First-principles data

Q: What does r2SCAN+rVV10 give for P-4m2 CdZnTe2(100) [zincblende (110)] on P-43m Cu3VSe4(110)?
A: The ideal work of separation is 0.506 J m-2, the minimum distance across the interface d_min is 2.47 angstrom and the interface dipole potential is -0.586 eV.

Task: estimate the r2SCAN+rVV10 result for P-4m2 InGaAs2(100) [zincblende (110)]/Fm-3m GeTe(110).
Answer: ideal work of separation 0.816 J m-2, minimum distance across the interface d_min 2.67 angstrom and interface dipole potential -0.00188 eV

Q: What does r2SCAN+rVV10 give for a Hf(0001)/MgO(110) stack (remark: this method failed a lab check: a work of adhesion's change between two substrates)?
A: The ideal work of separation is 2.46 J m-2, the adhesion energy W_ad (capped at twice the metal's surface energy) is 2.46 J m-2 and the contact angle is 82.3 degrees.

Task: estimate the r2SCAN+rVV10 result for Immm Ti3B4(001)/R-3m Ti8C5(01-15).
Answer: ideal work of separation 3.95 J m-2, minimum distance across the interface d_min 1.63 angstrom and interfacial contact potential -0.0245 eV